DFT results

r2SCAN+rVV10 with HSE06 band edges gives the 2D heterostructure MoS2/CdI2 (remark: this method failed a lab check: barrier for holes) a VBO (CdI2 − MoS2) of -0.443 eV.
r2SCAN+rVV10 with HSE06 band edges predicts that the 2D heterostructure PdSe2/WSeS (remark: this method failed a lab check: barrier for holes) has a VBO (WSeS − PdSe2) of 0.071 eV.
r2SCAN+rVV10 with HSE06 band edges predicts that the 2D heterostructure SnSe2/ZrSe3 (remark: this method failed a lab check: barrier for holes) has a VBO (ZrSe3 − SnSe2) of 0.672 eV.
r2SCAN+rVV10 with HSE06 band edges gives the 2D heterostructure In2Se3-oct/GeS (remark: unreliable, as it has next to no gap; this method failed a lab check: barrier for holes) a VBO (GeS − In2Se3-oct) of 1.14 eV.
r2SCAN+rVV10 with HSE06 band edges predicts that the 2D heterostructure MoTe2/ZrS2 (remark: unreliable, as it has next to no gap; this method failed a lab check: barrier for holes) has a VBO (ZrS2 − MoTe2) of -1.73 eV.
r2SCAN+rVV10 with HSE06 band edges gives PtSeTe on Mo0.75W0.25Se2 (remark: this method failed a lab check: barrier for holes) a VBO (Mo0.75W0.25Se2 − PtSeTe) of -0.621 eV.
r2SCAN+rVV10 with HSE06 band edges gives SnS2 on Bi2Se3 (remark: this method failed a lab check: barrier for holes) a VBO (Bi2Se3 − SnS2) of 0.968 eV.
r2SCAN+rVV10 with HSE06 band edges predicts that the 2D heterostructure SnSe2/WSeS (remark: this method failed a lab check: barrier for holes) has a VBO (WSeS − SnSe2) of 0.597 eV.